Simulation summary

Sc<sub>4</sub>IrCu<sub>2</sub>In (R-3m) | PET-OMat-S (machine-learned potential) | cell volume V (hexagonal axes) 444.5 Å³ | number of formula units Z 3 | volume per atom 18.52 Å³
Tl3Ga3SSe5 (Cm) | r2SCAN+D3(BJ) | cell volume V 656.1 Å³ | number of atoms in the cell 24